Simulation summary

Formula & Space group & Method & Result \\
\hline
Co4Al3Ge & Pmmm & DFT-r2SCAN & volume of the conventional unit cell (Z = 1) 92.00 Å³ \\
CsScHf$_3$Zr$_8$N$_{16}$ & P$\bar{3}$m1, #164 & DFT-r2SCAN & volume of the conventional unit cell 535.3 Å³; number of formula units Z 1 \\
NaCa$_2$InBr$_6$ & R3, #146 & DFT-HSE06 & volume of the conventional unit cell (hexagonal axes) 1020 Å³; number of atoms in the cell 30 \\
Ru$_2$NbIn & P4/mmm, #123 & DFT-r2SCAN & volume of the conventional unit cell (Z = 1) 64.56 Å³ \\
Cs$_8$Sb$_2$O$_9$ & P$\bar{1}$, #2 & DFT-r2SCAN & volume of the conventional unit cell (Z = 1) 511.1 Å³ \\
Ti$_2$Se & P$\bar{3}$m1, #164 & SevenNet-0 (machine-learned potential) & volume of the conventional unit cell 53.99 Å³; number of formula units Z 1; volume per atom 18.00 Å³ \\
TaRu2In & Fm-3m & DFT (LDA) & volume of the conventional unit cell 245.8 Å³; number of atoms in the cell 16; volume per atom 15.36 Å³ \\
rhombohedral Sb & R-3m & DFT-r2SCAN & volume of the conventional unit cell (hexagonal axes) 188.9 Å³; number of atoms in the cell 6; volume per atom 31.48 Å³ \\
LaRh$_4$In$_6$ & I$\bar{4}$2m, #121 & DFT-PBEsol & volume of the conventional unit cell (22 atoms) 466.6 Å³ \\
W$_5$TiAl$_2$ & P$\bar{4}$m2, #115 & r2SCAN+SOC & volume of the conventional unit cell 123.4 Å³; number of formula units Z 1 \\
MgZn$_3$O$_4$ & Cm, #8 & rigid-ion Morse (force field) & volume of the conventional unit cell 187.7 Å³; number of formula units Z 2 \\
SnSi$_3$O$_8$ & C2/m, #12 & DFT-r2SCAN & volume of the conventional unit cell 210.7 Å³; number of formula units Z 2; volume per atom 8.779 Å³ \\
Al$_4$P$_2$AsSb & Amm2, #38 & rSCAN & volume of the conventional unit cell 369.7 Å³; number of formula units Z 2; volume per atom 23.11 Å³ \\
Ca$_2$NiIr$_3$ & R$\bar{3}$m, #166 & DFT-r2SCAN & volume of the conventional unit cell (hexagonal axes, 18 atoms) 306.9 Å³; volume per atom 17.05 Å³ \\
NaAlNH & P63mc & DFT-PBEsol & volume of the conventional unit cell (8 atoms) 90.71 Å³ \\
Mg3La4Sc & P4/mmm & PET-OMat-S (machine-learned potential) & volume of the conventional unit cell (Z = 1) 251.8 Å³; volume per atom 31.48 Å³ \\
MgZn2Be3As3H3 & R3 & DFT-r2SCAN & volume of the conventional unit cell (hexagonal axes, 36 atoms) 477.6 Å³ \\
Ce$_2$SeCl$_2$ & R$\bar{3}$m, #166 & r2SCAN+rVV10 & volume of the conventional unit cell (hexagonal axes, 15 atoms) 423.9 Å³; volume per atom 28.26 Å³ \\
Ca$_2$MnTaO$_6$ & P2$_1$/m, #11 & DFT-r2SCAN & volume of the conventional unit cell (Z = 2) 235.0 Å³; volume per atom 11.75 Å³ \\
LiSc$_4$Ir$_2$ & R$\bar{3}$m, #166 & MACE-MPA-0 (machine-learned potential) & volume of the conventional unit cell (hexagonal axes) 404.6 Å³; number of formula units Z 3 \\
Mn5Cr & Cmmm & SevenNet-0 (machine-learned potential) & volume of the conventional unit cell (Z = 2) 131.8 Å³; volume per atom 10.98 Å³ \\
HgScAu & P$\bar{6}$2m, #189 & DFT-PBEsol & volume of the conventional unit cell (9 atoms) 174.7 Å³ \\
Ti3Re3Si2B & P3 & DFT-r2SCAN & volume of the conventional unit cell 243.2 Å³; number of atoms in the cell 18; volume per atom 13.51 Å³ \\
CuHgInTe$_3$ & Cm, #8 & r2SCAN+rVV10 & volume of the conventional unit cell 376.4 Å³; number of formula units Z 2 \\
CsCr2F6 & P212121 & r2SCAN+rVV10 & volume of the conventional unit cell (36 atoms) 543.2 Å³; volume per atom 15.09 Å³ \\
Pb5HgSTe5 & Cm & PET-OMat-S (machine-learned potential) & volume of the conventional unit cell 973.6 Å³; number of atoms in the cell 24; volume per atom 40.57 Å³ \\
nickel trialuminide & C2/m, #12 & DFT-PBEsol & volume of the conventional unit cell (Z = 2) 111.4 Å³ \\
SrSnS$_3$ & Pnma, #62 & HSE06+D3 & volume of the conventional unit cell 432.6 Å³; number of atoms in the cell 20 \\
ScTaS & P4/nmm, #129 & DFT-r2SCAN & volume of the conventional unit cell (6 atoms) 109.4 Å³ \\
TeO2Cl2 & P4/mmm & r2SCAN+D3(BJ) & volume of the conventional unit cell 112.3 Å³; number of atoms in the cell 5; volume per atom 22.45 Å³ \\
Sc6Ni7Ga16 & Fm-3m & DFT-r2SCAN & volume of the conventional unit cell (Z = 4) 1735 Å³ \\
GaPBr4Cl4 & P-4m2 & r2SCAN+rVV10 & volume of the conventional unit cell (10 atoms) 291.2 Å³; volume per atom 29.12 Å³ \\